Computed values

* TaBiO₂F₄ (I-4m2): HSE06, on the structure from r2SCAN, of the electrons alone, at long wavelengths HSE06-calculated refractive-index anisotropy Δn 0.309, HSE06 refractive index 1.923
* NaInSe₂O₆ (Pnma): HSE06, on the structure from r2SCAN, of the electrons alone, at long wavelengths HSE06-calculated refractive-index anisotropy Δn 0.094, HSE06 refractive index 1.756
* LaBeO(BO3) (P21/c): HSE06, on the structure from r2SCAN, of the electrons alone, at long wavelengths HSE06-calculated refractive-index anisotropy Δn 0.059, HSE06 refractive index 1.733
* ZnBeLi₂Sb₂ (P-4m2): HSE06, on the structure from r2SCAN+rVV10, of the electrons alone, at long wavelengths HSE06-calculated refractive-index anisotropy Δn 0.010, HSE06 refractive index 3.509